Simulation summary

| Crystal | Symmetry | Method | Bulk modulus [GPa] |
|---|---|---|---|
| Ba2Mn2F11 | P32, No. 145 | r²SCAN+U | 40 |